Calculated properties

| formula | space group | system | theory | workfunction [eV] |
|---|---|---|---|---|
| Mo$_{2}$Cu$_{3}$Ga$_{8}$ | I-43d | (1 1 0) face, CuGa$_{2}$-terminated, with Cu$_{2}$Ga$_{2}$ beneath | r²SCAN | 4.28 |